| crystal | symmetry | functional | result |
|---|---|---|---|
| V2PtGa | P4/mmm | DFT-r2SCAN | 3d-projected electron count per V site in the occupied bands 3.9; normalized first moment of the occupied V 3d projected density of states about EF -1.57 eV; 5d-projected electron count per Pt site in the occupied bands 8.9; normalized first moment of the occupied Pt 5d projected density of states about EF -3.98 eV; 4s-projected electron count per Ga site in the occupied bands 1.2; normalized first moment of the occupied Ga 4s projected density of states about EF -7.42 eV |
| hexagonal Ca6 Mn1 N5 | P63/mcm | DFT-r2SCAN | 3d-projected electron count per Mn site in the occupied bands 5.4; normalized first moment of the occupied Mn 3d projected density of states about the VBM -2.46 eV; 2p-projected electron count per N site in the occupied bands 4.7; normalized first moment of the occupied N 2p projected density of states about the VBM -2.12 eV |
| rhombohedral Fe8 Ir1 Zr3 | R3m | DFT-r2SCAN | 4d-projected electron count per Zr site in the occupied bands 3.2; normalized first moment of the occupied Zr 4d projected density of states about EF -2.50 eV; 3d-projected electron count per Fe site in the occupied bands 6.7; normalized first moment of the occupied Fe 3d projected density of states about EF -2.62 eV; 5d-projected electron count per Ir site in the occupied bands 8.0; normalized first moment of the occupied Ir 5d projected density of states about EF -2.93 eV |
| tetragonal H5 Pt1 Rb3 | P4/mbm | DFT-r2SCAN | 4p-projected electron count per Rb site in the occupied bands 6.0; normalized first moment of the occupied Rb 4p projected density of states about the VBM -10.65 eV; 5d-projected electron count per Pt site in the occupied bands 9.1; normalized first moment of the occupied Pt 5d projected density of states about the VBM -1.54 eV; 1s-projected electron count per H site in the occupied bands 1.4; normalized first moment of the occupied H 1s projected density of states about the VBM -2.22 eV |
| monoclinic C10H12CoN2O6S | C2/c | r²SCAN+rVV10 | 2p-projected electron count per C site in the occupied bands 2.6; normalized first moment of the occupied C 2p projected density of states about the VBM -5.61 eV; 2p-projected electron count per O site in the occupied bands 5.0; normalized first moment of the occupied O 2p projected density of states about the VBM -4.66 eV; 3p-projected electron count per S site in the occupied bands 1.2; normalized first moment of the occupied S 3p projected density of states about the VBM -7.46 eV |
| orthorhombic Co1 Ni1 Si1 | Pnma | DFT-r2SCAN | 3d-projected electron count per Co site in the occupied bands 8.0; normalized first moment of the occupied Co 3d projected density of states about EF -2.01 eV; 3d-projected electron count per Ni site in the occupied bands 8.9; normalized first moment of the occupied Ni 3d projected density of states about EF -2.07 eV; 3p-projected electron count per Si site in the occupied bands 3.0; normalized first moment of the occupied Si 3p projected density of states about EF -4.91 eV |
| monoclinic Cu1 F5 Sc1 | C2/c | r²SCAN+U | 3d-projected electron count per Cu site in the occupied bands 9.1; normalized first moment of the occupied Cu 3d projected density of states about the VBM -2.55 eV; 3d-projected electron count per Sc site in the occupied bands 1.0; normalized first moment of the occupied Sc 3d projected density of states about the VBM -3.10 eV; 2p-projected electron count per F site in the occupied bands 5.6; normalized first moment of the occupied F 2p projected density of states about the VBM -2.60 eV |
| tetragonal Ag1 Pd4 Zn15 | P4/mmm | DFT-r2SCAN | 4d-projected electron count per Pd site in the occupied bands 9.6; normalized first moment of the occupied Pd 4d projected density of states about EF -3.63 eV; 4d-projected electron count per Ag site in the occupied bands 9.8; normalized first moment of the occupied Ag 4d projected density of states about EF -5.76 eV; 3d-projected electron count per Zn site in the occupied bands 10; normalized first moment of the occupied Zn 3d projected density of states about EF -7.88 eV |
| orthorhombic Ag1 F4 Li1 Ni1 | Imma | r²SCAN+U | 4d-projected electron count per Ag site in the occupied bands 9.9; normalized first moment of the occupied Ag 4d projected density of states about the VBM -0.80 eV; 3d-projected electron count per Ni site in the occupied bands 8.1; normalized first moment of the occupied Ni 3d projected density of states about the VBM -2.74 eV; 2p-projected electron count per F site in the occupied bands 5.7; normalized first moment of the occupied F 2p projected density of states about the VBM -3.98 eV |
| monoclinic Cs1 F5 La1 Na1 | C2/c | DFT-r2SCAN | 2p-projected electron count per F site in the occupied bands 5.7; normalized first moment of the occupied F 2p projected density of states about the VBM -0.74 eV |
| Sr2IrCuC | P4/mmm | DFT-r2SCAN | 5d-projected electron count per Ir site in the occupied bands 8.0; normalized first moment of the occupied Ir 5d projected density of states about EF -2.57 eV; 3d-projected electron count per Cu site in the occupied bands 9.9; normalized first moment of the occupied Cu 3d projected density of states about EF -2.34 eV; 2p-projected electron count per C site in the occupied bands 3.6; normalized first moment of the occupied C 2p projected density of states about EF -3.21 eV |
| rhombohedral Ca2 Ni6 P1 Si1 | R-3m | DFT-r2SCAN | 3d-projected electron count per Ni site in the occupied bands 9.0; normalized first moment of the occupied Ni 3d projected density of states about EF -1.92 eV; 3p-projected electron count per Si site in the occupied bands 3.4; normalized first moment of the occupied Si 3p projected density of states about EF -3.79 eV; 3p-projected electron count per P site in the occupied bands 4.1; normalized first moment of the occupied P 3p projected density of states about EF -5.10 eV |
| monoclinic Pd3 Rh1 Te8 | C2/m | r²SCAN+rVV10 | 4d-projected electron count per Pd site in the occupied bands 9.1; normalized first moment of the occupied Pd 4d projected density of states about EF -3.83 eV; 4d-projected electron count per Rh site in the occupied bands 8.3; normalized first moment of the occupied Rh 4d projected density of states about EF -2.83 eV; 5s-projected electron count per Te site in the occupied bands 1.9; normalized first moment of the occupied Te 5s projected density of states about EF -11.67 eV |
| NbCo4Ru | F-43m | DFT-r2SCAN | 4d-projected electron count per Nb site in the occupied bands 4.4; normalized first moment of the occupied Nb 4d projected density of states about EF -2.81 eV; 3d-projected electron count per Co site in the occupied bands 7.7; normalized first moment of the occupied Co 3d projected density of states about EF -3.05 eV; 4d-projected electron count per Ru site in the occupied bands 7.4; normalized first moment of the occupied Ru 4d projected density of states about EF -2.59 eV |
| monoclinic Ag1 Au1 Sc2 Sn2 | Pm | DFT-r2SCAN | 3d-projected electron count per Sc site in the occupied bands 1.8; normalized first moment of the occupied Sc 3d projected density of states about EF -2.26 eV; 4d-projected electron count per Ag site in the occupied bands 9.7; normalized first moment of the occupied Ag 4d projected density of states about EF -6.02 eV; 5d-projected electron count per Au site in the occupied bands 9.5; normalized first moment of the occupied Au 5d projected density of states about EF -5.76 eV |
| monoclinic Np3 Rb3 Se8 Th1 | C2/m | r²SCAN+rVV10 | 4p-projected electron count per Rb site in the occupied bands 6.0; normalized first moment of the occupied Rb 4p projected density of states about the VBM -12.02 eV; 6d-projected electron count per Th site in the occupied bands 2.3; 5f-projected electron count per Th site in the occupied bands 0.6; normalized first moment of the occupied Th 5f projected density of states about the VBM -2.31 eV; 6d-projected electron count per Np site in the occupied bands 1.9 |